Calculated properties

compound, symmetry, theory, result, experiment
Rb2Zn2O3, No. 12, r2SCAN shifted to the HSE06 gap, onset of direct absorption at 1 per μm 3.12 eV; theoretical onset above band gap 0.05 eV; onset of direct absorption at 10 per μm 4.27 eV; direct absorption at 589 nm 0.00 per μm; efficiency of an ideal solar cell 0.5 μm thick by direct absorption 3.3 %, -
TiNiCu2, No. 129, MACE-MPA-0 (machine-learned potential), lowest optical phonon at the zone centre (negative if imaginary) 80.85 cm⁻¹, -
MgTh2O2Te3, No. 139, HSE06, theoretical least direct gap 0.60 eV; theoretical band gap with spin-orbit coupling 0.39 eV, -
CoW(PO4)2, No. 11, r2SCAN+U, bulk over shear modulus 1.58; longitudinal sound speed 4.63 km/s; transverse sound speed 2.71 km/s; mean sound speed 3.00 km/s; Debye temperature 392 K; minimum lattice thermal conductivity 1.1 W/(m K), -
ThP2N4, No. 5, HSE06, theoretical least direct gap 3.21 eV; theoretical band gap with spin-orbit coupling 3.01 eV; theoretical least direct gap with spin-orbit coupling 3.19 eV, -
Ti3Ru2Mg3, No. 189, r²SCAN, density of states within about 0.2 eV of the Fermi level 0.814 states/eV per atom, -
Hf6Ni7Ga16, Fm-3m, r²SCAN, states at the Fermi level per eV per atom of its element (Hf 5d) 0.53; states at the Fermi level per eV per atom of its element (Ni 3d) 0.27; states at the Fermi level per eV per atom of its element (Ga 4s) 0.034; states at the Fermi level per eV per atom of its element (Ga 4p) 0.17, -
1T-titanium disulfide, No. 164, r2SCAN+rVV10, density 3.21 g/cm³; cohesive energy 5.20 eV/atom, "density = 3.28 g/cm³, cohesive energy = 4.94 eV per atom (heats of formation)"